1. Mg4SiS6 [No. 9]: Boltzmann transport with scattering in proportion to the density of states (r2SCAN's bands fitted to HSE06's, with spin-orbit coupling) thermopower at 600 K for hole doping of 10²¹ cm⁻³ in the DOS scattering model 90 μV/K